First-principles data

Compound; Space group; Theory; Average hole effective mass (HSE06) [m_e]
Be₂BaN₂; I4/mcm, #140; HSE06 with spin-orbit coupling where it matters, averaged at 300 K, over all directions; 2.18